DFT results

Crystal; Symmetry; Theory; Result
monoclinic Mn2CuCl6; C2/m; r²SCAN+U+rVV10; Curie Weiss temperature -123 K
rhombohedral Sc5N4; R-3m; r²SCAN; "Young's modulus 224 GPa; Poisson ratio 0.26; density 4.01 g/cm³; hydrostatic bulk modulus 153 GPa; bulk over shear modulus 1.73; longitudinal sound speed 8.25 km/s"